First-principles data

[r2SCAN] W4YNa5O16 (space group I41/a, No. 88): mean Bader atomic volume of sodium = 8.8 Å3, mean Bader atomic volume of yttrium = 12.0 Å3, mean Bader atomic volume of tungsten = 10.6 Å3, mean Bader atomic volume of oxygen = 16.6 Å3
[r2SCAN] Ga2SrGeN4 (space group Cc, No. 9): volume = 13.0 Å^3/atom
[r2SCAN] SnCa (space group Cmcm, No. 63): max. phonon frequency = 184 cm⁻¹, average phonon frequency = 124 cm⁻¹, Debye temperature θD from the average phonon frequency = 237 K, width of the widest forbidden frequency range between phonon bands = 18 cm⁻¹, phonon zero-point energy EZP = 23.0 meV atom⁻¹, specific heat at constant volume at 298 K = 0.304 J/g·K
[r2SCAN] BaMg2CrN4 (space group Pmn21): shear modulus μ = 43.7 GPa, Young's modulus = 115 GPa, Poisson ratio = 0.32, volumetric mass density = 4.28 g cm⁻³, bulk modulus under hydrostatic loading = 101 GPa, universal anisotropy index A^U = 1.2
[PBEsol] Ag2SrS2 (space group P-3m1, No. 164): elastic constant C13 = 44.87 GPa, elastic constant C33 = 102.5 GPa, elastic constant C44 = 23.22 GPa, Poisson's ratio (Voigt–Reuss–Hill average) = 0.320, vL (polycrystal) = 4.216 km s⁻¹, polycrystalline shear wave velocity = 2.167 km s⁻¹
[HSE06] InBiF4 (space group I41/amd, No. 141): calculated Eg = 2.98 eV
[HSE06 with spin–orbit coupling] ZnBaSi (space group P63/mmc, No. 194): 300 K conductivity-to-relaxation-time ratio (undoped) = 71 ×10¹⁸ per Ω m s, 600 K conductivity-to-relaxation-time ratio (undoped) = 72 ×10¹⁸ per Ω m s, 900 K conductivity-to-relaxation-time ratio (undoped) = 74 ×10¹⁸ per Ω m s
[r2SCAN] CrTaZr (space group Imma, No. 74): reflectivity (450 nm) = 54 %, reflectivity (550 nm) = 61 %, reflectivity (633 nm) = 62 %, reflectivity (650 nm) = 62 %
[r2SCAN+rVV10] Ge3TeSe2 (space group Pnma, No. 62): volumetric mass density = 5.49 g cm⁻³, energy above the lowest-energy combination of other phases = 48 meV atom⁻¹, cohesive energy Ec = 3.48 eV atom⁻¹
[r2SCAN] Mo4Ta3Ti (space group P4/mmm, No. 123): total DOS at the Fermi energy calculated with SOC = 1.03 per eV per atom
[r2SCAN+rVV10] C4H4ClN3 (space group P21/c, No. 14): Cl 3p electron count per atom (filled states) = 5.1, Cl 3p-band center vs. VBM (occupied states) = -3.62 eV
[r2SCAN] Ag2La2As3 (space group C2/m, No. 12): mean Bader atomic volume of lanthanum = 22.6 Å3, mean Bader atomic volume of silver = 20.9 Å3, mean Bader atomic volume of arsenic = 27.8 Å3
[PBEsol] RbSc2Cl7 (space group Cmmm): volume = 25.7 Å^3/atom
[r2SCAN+rVV10] EuPbI4 (space group P2/m, No. 10): effective mass of electrons = 0.60 m_e
[PBEsol] SnCdAs2 (space group P-4m2, No. 115), -1.2% biaxial strain in the (001) plane: lowest optical phonon frequency at Γ (imaginary shown as negative) = 41.29 cm⁻¹, directionally averaged lattice thermal conductivity κL at 300 K = 7.776 W/m·K, κL perpendicular to c at 300 K = 8.124 W/m·K, c-axis κ_lat at 300 K = 7.082 W/m·K, mean κ_lat of the monoisotopic crystal at T = 300 K = 7.952 W/m·K [lab value: unstrained SnCdAs2 (I-42d): thermal conductivity = 4 W/(m K) (298 K); unstrained SnCdAs2 (chalcopyrite, I-42d): thermal conductivity = 4 W/(m K) (300 K)]
[r2SCAN+U] TiCeSbO6 (space group P312, No. 149): magnetic moment per atom = 0.11 μ_B/atom
[HSE06] Li2CrCO7P (space group P21, No. 4): calculated Eg = 5.19 eV
[r2SCAN with spin–orbit coupling] Ga2Mg3Se6 (space group R3, No. 146), mobile electrons: Seebeck coefficient (1e+18 cm⁻³ doping, 300 K) = -323 uV/K, Seebeck coefficient (1e+19 cm⁻³ doping, 300 K) = -144 uV/K, Seebeck coefficient (1e+20 cm⁻³ doping, 300 K) = -41 uV/K
[PBE0-1/3] stannite SnCdCu2S4: calculated E_LUMO − E_HOMO = 2.574 eV
[r2SCAN+rVV10] I41/amd Sn(100) on C2/m TaTe2(20-1): separation work = 0.56 J/m^2, closest atomic contact across the interface = 3.29 Å, V_CPD = -0.87 eV
[HLE17] MoRb2OCl5 (space group I4mm, No. 107): largest local spin magnetic moment μ_spin = 0.981 μ_B
[r2SCAN] Ir2YP (space group I41/amd, No. 141): avg. Im ε_inter for λ from 800 to 2500 nm = 25
[SG4] C20H10N4O2 (space group P-1), at 1 GPa: effective mass of electrons = 1.84 m_e
[r2SCAN] Ti2CaO5 (space group Pmmn, No. 59), at 300 K: frequency at which the normalised accumulated lattice thermal conductivity for 100 nm crystallites reaches 50% = 119 cm⁻¹, frequency at which the normalised accumulated lattice thermal conductivity for 100 nm crystallites reaches 90% = 455 cm⁻¹
[DD-RSH-CAM] garnet-type In2Ca3Si3O12, V_{Ca} (remark: further charges may be stable): transition level ε(-/2-) measured from the VBM = 2.93 eV, transition level ε(-/2-) measured down from the CBM = 4.60 eV
[r2SCAN shifted to the HSE06 gap] Na3OsO6H2 (space group P21/m, No. 11): calculated blueshift of the absorption onset from the bandgap = 0.03 eV, photon energy hν at the 10 per micron onset of direct absorption = 2.29 eV, α_direct at λ = 589 nm = 0.00 per μm, maximum theoretical PV efficiency for a 0.5-micrometer-thick absorber (direct absorption only) = 13.3 %
[r2SCAN+rVV10] YCsGeCl6 (space group P312, No. 149): energy above the convex hull = 63 meV atom⁻¹, cohesive energy Ec = 3.93 eV atom⁻¹, volumetric mass density = 2.70 g cm⁻³
[r2SCAN+rVV10 shifted to the HSE06 gap] Al3DyCl12 (space group P3112, No. 151): ordinary refractive index at 589 nm = 1.65, refractive index nc at 589 nm = 1.64
[r2SCAN+rVV10] TaKFr2Po4 (space group I-42m, No. 121): principal component of the electric field gradient at the francium site = -20.5 ×10²¹ V/m², (Vxx − Vyy)/Vzz at the Fr site = 0.65, principal component of the electric field gradient at the potassium site = -2.10 ×10²¹ V/m², (Vxx − Vyy)/Vzz at the K site = 0.00, absolute value of the nuclear quadrupole coupling constant of potassium = 3.06 MHz, highest-frequency K NQR line = 1.53 MHz
[r2SCAN+rVV10] Fr4H2S (space group I-42d, No. 122): principal component of the electric field gradient at the francium site = -15.9 ×10²¹ V/m², (Vxx − Vyy)/Vzz at the Fr site = 0.37, principal component of the electric field gradient at the hydrogen site = -0.045 ×10²¹ V/m², (Vxx − Vyy)/Vzz at the H site = 0.40, absolute value of the nuclear quadrupole coupling constant of hydrogen = 0.0031 MHz, highest-frequency H NQR line = 0.0026 MHz
[r2SCAN] CuPd2Ta (space group P4/mmm, No. 123), V_{Cu}⁰, Cu-rich: formation energy E_f = 1.05 eV
[r2SCAN+rVV10] Mg2Ba3Sb4 (space group C2/m, No. 12): density of states at the Fermi energy = 0.096 per eV per atom